Computed values

r2SCAN with HSE06 band edges gives AlAs (001) contacted by Ta (remark: this method failed a lab check: a barrier's change between two contacts on one III–V crystal; this method failed a lab check: a barrier's change between two nitrides or other such compounds on Si or Ge) an electron barrier of 0.793 eV and a hole barrier of 1.20 eV.

hybrid DFT (HSE06) gives Ta2Cu in I4/mcm a computed band gap of 0.0 eV.